Simulation summary

Cd1 N2 Si1 [Pna2_1] by r2SCAN+rVV10 -> cell volume V (Z = 4) 188.3 Å³
cubic SrF2 by DFT (LDA) -> cell volume V 181.7 Å³, number of formula units Z 4, volume per atom 15.14 Å³
Cl6 La1 Li1 Na2 [R3] by r2SCAN+rVV10 -> cell volume V (hexagonal axes, Z = 3) 759.0 Å³
rock-salt ZrN by rVV10 -> cell volume V 99.03 Å³, number of atoms in the cell 8
Pb3 Pd5 [C2/c] by DFT (r2SCAN) -> cell volume V 606.7 Å³, number of formula units Z 4
Cd1 Sc2 Si2 [P4/mbm] by hybrid DFT (HSE06) -> cell volume V 184.9 Å³, number of formula units Z 2
As1 Bi2 Sb1 Y4 [Cmmm] by PET-MAD-S 1.6 (machine-learned potential) -> cell volume V 468.7 Å³, number of atoms in the cell 16
Mg3AsClI2 [Pm] by DFT (r2SCAN) -> cell volume V 229.9 Å³, number of atoms in the cell 7